CaLa2PdO6 (P21/c) / GW (G0W0@r²SCAN) / calculated E_gap 3.81 eV
LaAsO (P21/m) / HSE06 / calculated E_gap 0.00 eV